Calculated properties

Formula & Space group & Method & Result \\
\hline
C10H10Br2O6 & Cc & r2SCAN+rVV10 & m$_e$* (DOS) 11 m_0; effective density of states in the conduction band at 300 K 8.7e+20 cm^-3; energy offset of the second conduction band from the first 0.00 eV; m$_h$* 4.9 m_0; density-of-states mass m$_d$* for holes 7.6 m_0; effective DOS N$_v$ (T = 300 K) 5.3e+20 cm^-3 \\
CuIn$_5$S$_8$ thiospinel & - & r2SCAN & m$_e$* (DOS) 0.13 m_0; effective density of states in the conduction band at 300 K 1.2e+18 cm^-3; energy offset of the second conduction band from the first 0.85 eV; m$_h$* 1.9 m_0; density-of-states mass m$_d$* for holes 11 m_0; effective DOS N$_v$ (T = 300 K) 8.9e+20 cm^-3 \\
Ni(BrO4)2·6H2O & P-3 & r2SCAN+rVV10 & m$_e$* (DOS) 0.72 m_0; effective density of states in the conduction band at 300 K 1.5e+19 cm^-3; energy of the next same-spin conduction band above the lowest conduction band 0.79 eV; E$_{CBM}$(opposite spin) − E$_{CBM}$ 0.01 eV; density-of-states mass m$_d$* for holes 29 m_0; effective DOS N$_v$ (T = 300 K) 4e+21 cm^-3 \\
Li$_8$NpTe$_6$ & #148 & r2SCAN+rVV10 & m$_e$* (DOS) 8.4 m_0; effective density of states in the conduction band at 300 K 6.1e+20 cm^-3; energy of the next same-spin conduction band above the lowest conduction band 0.00 eV; m$_h$* 2.9 m_0; density-of-states mass m$_d$* for holes 4.9 m_0; effective DOS N$_v$ (T = 300 K) 2.7e+20 cm^-3 \\
CsMgH3 & R-3m & r2SCAN & m$_e$* (DOS) 0.40 m_0; effective density of states in the conduction band at 300 K 6.4e+18 cm^-3; energy offset of the second conduction band from the first 1.51 eV; m$_h$* 1.3 m_0; density-of-states mass m$_d$* for holes 3.4 m_0; effective DOS N$_v$ (T = 300 K) 1.6e+20 cm^-3 \\
Sr$_2$MnTe$_3$ & #62 & r2SCAN+rVV10 & m$_e$* (DOS) 0.72 m_0; effective density of states in the conduction band at 300 K 1.5e+19 cm^-3; energy of the next same-spin conduction band above the lowest conduction band 0.02 eV; m$_h$* 1.6 m_0; density-of-states mass m$_d$* for holes 1.4 m_0; effective DOS N$_v$ (T = 300 K) 4e+19 cm^-3 \\
XeF2 & I4/mmm & r2SCAN+rVV10 & m$_e$* (DOS) 2.4 m_0; effective density of states in the conduction band at 300 K 9.2e+19 cm^-3; energy offset of the second conduction band from the first 4.76 eV; m$_h$* 2.1 m_0; density-of-states mass m$_d$* for holes 3.3 m_0; effective DOS N$_v$ (T = 300 K) 1.5e+20 cm^-3 \\
BaCuAsS$_3$ & #55 & r2SCAN & m$_e$* (DOS) 0.93 m_0; effective density of states in the conduction band at 300 K 2.2e+19 cm^-3; energy offset of the second conduction band from the first 0.00 eV; m$_h$* 2.5 m_0; density-of-states mass m$_d$* for holes 4.2 m_0; effective DOS N$_v$ (T = 300 K) 2.2e+20 cm^-3 \\
KDyO2 & R-3m & r2SCAN & m$_e$* (DOS) 1.5 m_0; effective density of states in the conduction band at 300 K 4.6e+19 cm^-3; energy offset of the second conduction band from the first 2.53 eV; m$_h$* 2.0 m_0; density-of-states mass m$_d$* for holes 4.1 m_0; effective DOS N$_v$ (T = 300 K) 2.1e+20 cm^-3 \\
C$_{13}$H$_{13}$N$_5$O$_6$ & #2 & r2SCAN+rVV10 & m$_e$* (DOS) 7.4 m_0; effective density of states in the conduction band at 300 K 5e+20 cm^-3; energy offset of the second conduction band from the first 0.05 eV; m$_h$* 5.5 m_0; density-of-states mass m$_d$* for holes 7.2 m_0; effective DOS N$_v$ (T = 300 K) 4.9e+20 cm^-3 \\
AcPdRuO$_6$ & #163 & r2SCAN & m$_e$* (DOS) 17 m_0; effective density of states in the conduction band at 300 K 1.7e+21 cm^-3; energy of the next same-spin conduction band above the lowest conduction band 0.20 eV; m$_h$* 9.9 m_0; density-of-states mass m$_d$* for holes 12 m_0; effective DOS N$_v$ (T = 300 K) 1.1e+21 cm^-3 \\
GeRuTe & #14 & r2SCAN & m$_e$* (DOS) 1.4 m_0; effective density of states in the conduction band at 300 K 4.2e+19 cm^-3; energy offset of the second conduction band from the first 0.37 eV; m$_h$* 0.44 m_0; density-of-states mass m$_d$* for holes 1.4 m_0; effective DOS N$_v$ (T = 300 K) 4.1e+19 cm^-3 \\
Cs$_2$KLaBr$_6$ & #14 & r2SCAN+rVV10 & m$_e$* (DOS) 34 m_0; effective density of states in the conduction band at 300 K 4.9e+21 cm^-3; energy offset of the second conduction band from the first 0.00 eV; m$_h$* 19 m_0; density-of-states mass m$_d$* for holes 14 m_0; effective DOS N$_v$ (T = 300 K) 1.3e+21 cm^-3 \\
CaFeTeO$_6$ & #149 & r2SCAN+U & m$_e$* (DOS) 2.0 m_0; effective density of states in the conduction band at 300 K 6.9e+19 cm^-3; energy of the next same-spin conduction band above the lowest conduction band 3.85 eV; E$_{CBM}$(opposite spin) − E$_{CBM}$ 1.22 eV; m$_h$* 4.2 m_0; density-of-states mass m$_d$* for holes 3.1 m_0 \\
Mg2ZrTiN4 & P2/m & r2SCAN & m$_e$* (DOS) 0.74 m_0; effective density of states in the conduction band at 300 K 1.6e+19 cm^-3; energy offset of the second conduction band from the first 0.06 eV; m$_h$* 0.60 m_0; density-of-states mass m$_d$* for holes 0.85 m_0; effective DOS N$_v$ (T = 300 K) 2e+19 cm^-3 \\
Rb$_2$TiSeS$_2$ & #2 & r2SCAN+rVV10 & m$_e$* (DOS) 11 m_0; effective density of states in the conduction band at 300 K 9.8e+20 cm^-3; energy offset of the second conduction band from the first 0.78 eV; m$_h$* 5.1 m_0; density-of-states mass m$_d$* for holes 8.5 m_0; effective DOS N$_v$ (T = 300 K) 6.2e+20 cm^-3 \\
manganese tantalate & #136 & r2SCAN+U & m$_e$* (DOS) 2.4 m_0; effective density of states in the conduction band at 300 K 9.5e+19 cm^-3; energy of the next same-spin conduction band above the lowest conduction band 0.05 eV; m$_h$* 4.6 m_0; density-of-states mass m$_d$* for holes 3.6 m_0; effective DOS N$_v$ (T = 300 K) 1.7e+20 cm^-3 \\
Sr$_4$Bi$_3$F$_{17}$ & #1 & r2SCAN & m$_e$* (DOS) 11 m_0; effective density of states in the conduction band at 300 K 9.6e+20 cm^-3; energy offset of the second conduction band from the first 0.33 eV; m$_h$* 6.0 m_0; density-of-states mass m$_d$* for holes 6.7 m_0; effective DOS N$_v$ (T = 300 K) 4.3e+20 cm^-3 \\
C12H9ClN2O4S & Cc & r2SCAN+rVV10 & m$_e$* (DOS) 8.5 m_0; effective density of states in the conduction band at 300 K 6.3e+20 cm^-3; energy offset of the second conduction band from the first 0.00 eV; m$_h$* 12 m_0; density-of-states mass m$_d$* for holes 8.6 m_0; effective DOS N$_v$ (T = 300 K) 6.3e+20 cm^-3 \\
Ag$_2$PbGeS$_4$ & #40 & r2SCAN & m$_e$* (DOS) 2.1 m_0; effective density of states in the conduction band at 300 K 7.8e+19 cm^-3; energy offset of the second conduction band from the first 0.00 eV; m$_h$* 0.98 m_0; density-of-states mass m$_d$* for holes 1.7 m_0; effective DOS N$_v$ (T = 300 K) 5.5e+19 cm^-3 \\
C$_{30}$H$_{24}$CoN$_4$O$_{14}$ & #2 & r2SCAN+rVV10 & m$_e$* (DOS) 1.8 m_0; effective density of states in the conduction band at 300 K 6.3e+19 cm^-3; energy of the next same-spin conduction band above the lowest conduction band 0.21 eV; E$_{CBM}$(opposite spin) − E$_{CBM}$ 0.10 eV; density-of-states mass m$_d$* for holes 12 m_0; effective DOS N$_v$ (T = 300 K) 1e+21 cm^-3 \\
AgBi$_5$Nb$_4$O$_{18}$ & #8 & r2SCAN & m$_e$* (DOS) 2.6 m_0; effective density of states in the conduction band at 300 K 1e+20 cm^-3; energy offset of the second conduction band from the first 0.00 eV; m$_h$* 5.3 m_0; density-of-states mass m$_d$* for holes 9.3 m_0; effective DOS N$_v$ (T = 300 K) 7.1e+20 cm^-3 \\
Li$_2$FeV(PO$_4$)$_2$(OH)$_2$ & #2 & r2SCAN+U & m$_e$* (DOS) 14 m_0; effective density of states in the conduction band at 300 K 1.4e+21 cm^-3; energy of the next same-spin conduction band above the lowest conduction band 0.01 eV; m$_h$* 6.6 m_0; density-of-states mass m$_d$* for holes 7.5 m_0; effective DOS N$_v$ (T = 300 K) 5.1e+20 cm^-3 \\
Cs$_2$KBi$_2$Cl$_9$ & #150 & r2SCAN+rVV10 & m$_e$* (DOS) 1.4 m_0; effective density of states in the conduction band at 300 K 4.2e+19 cm^-3; energy offset of the second conduction band from the first 0.00 eV; m$_h$* 1.6 m_0; density-of-states mass m$_d$* for holes 3.1 m_0; effective DOS N$_v$ (T = 300 K) 1.4e+20 cm^-3 \\
HfZr$_3$O$_8$ & #1 & r2SCAN & m$_e$* (DOS) 5.2 m_0; effective density of states in the conduction band at 300 K 3e+20 cm^-3; energy offset of the second conduction band from the first 0.07 eV; m$_h$* 2.2 m_0; density-of-states mass m$_d$* for holes 2.7 m_0; effective DOS N$_v$ (T = 300 K) 1.1e+20 cm^-3 \\
Tl$_2$CeBiS$_4$ & #10 & r2SCAN+rVV10 & m$_e$* (DOS) 0.64 m_0; effective density of states in the conduction band at 300 K 1.3e+19 cm^-3; energy of the next same-spin conduction band above the lowest conduction band 0.23 eV; density-of-states mass m$_d$* for holes 25 m_0; effective DOS N$_v$ (T = 300 K) 3.1e+21 cm^-3; spacing between the uppermost valence band and the next one of like spin 1.06 eV \\
U3O7S & Pm & r2SCAN+U & m$_e$* (DOS) 24 m_0; effective density of states in the conduction band at 300 K 3e+21 cm^-3; energy of the next same-spin conduction band above the lowest conduction band 0.02 eV; density-of-states mass m$_d$* for holes 22 m_0; effective DOS N$_v$ (T = 300 K) 2.6e+21 cm^-3; spacing between the uppermost valence band and the next one of like spin 0.19 eV \\
LiBa$_2$GaO$_4$ & #11 & r2SCAN & m$_e$* (DOS) 0.96 m_0; effective density of states in the conduction band at 300 K 2.4e+19 cm^-3; energy offset of the second conduction band from the first 0.59 eV; m$_h$* 2.5 m_0; density-of-states mass m$_d$* for holes 5.1 m_0; effective DOS N$_v$ (T = 300 K) 2.9e+20 cm^-3 \\
C$_{26}$H$_{38}$CuN$_4$O$_8$ & #1 & r2SCAN+rVV10 & m$_e$* (DOS) 12 m_0; effective density of states in the conduction band at 300 K 1e+21 cm^-3; energy of the next same-spin conduction band above the lowest conduction band 1.79 eV; E$_{CBM}$(opposite spin) − E$_{CBM}$ 1.79 eV; density-of-states mass m$_d$* for holes 8.8 m_0; effective DOS N$_v$ (T = 300 K) 6.6e+20 cm^-3 \\
Ba4SbAsBr2 & P2/m & r2SCAN+rVV10 & m$_e$* (DOS) 0.93 m_0; effective density of states in the conduction band at 300 K 2.3e+19 cm^-3; energy offset of the second conduction band from the first 0.00 eV; m$_h$* 1.3 m_0; density-of-states mass m$_d$* for holes 2.7 m_0; effective DOS N$_v$ (T = 300 K) 1.1e+20 cm^-3 \\
Ba$_6$Ge$_2$O & #14 & r2SCAN & m$_e$* (DOS) 0.72 m_0; effective density of states in the conduction band at 300 K 1.5e+19 cm^-3; energy offset of the second conduction band from the first 0.05 eV; m$_h$* 2.0 m_0; density-of-states mass m$_d$* for holes 2.0 m_0; effective DOS N$_v$ (T = 300 K) 7.3e+19 cm^-3 \\
C$_{12}$H$_{22}$Er$_2$O$_{23}$ & #1 & r2SCAN+rVV10 & m$_e$* (DOS) 5.8 m_0; effective density of states in the conduction band at 300 K 3.5e+20 cm^-3; energy offset of the second conduction band from the first 0.02 eV; m$_h$* 18 m_0; density-of-states mass m$_d$* for holes 13 m_0; effective DOS N$_v$ (T = 300 K) 1.2e+21 cm^-3 \\